DFT results

r2SCAN with HSE06 band edges predicts that a V_Mg center in Mg3WN4 (Pmn21) (site 2a at 0 0.16 0) has a double acceptor level (-/2-) above E_v of 1.62 eV and a double acceptor level (-/2-) below E_c of 3.21 eV.
r²SCAN predicts that BaNb10SiO19 (P63) has a mean Ba Bader volume of 22.1 Å^3, a mean Nb Bader volume of 11.2 Å^3, a mean Si Bader volume of 2.8 Å^3 and a mean O Bader volume of 12.8 Å^3.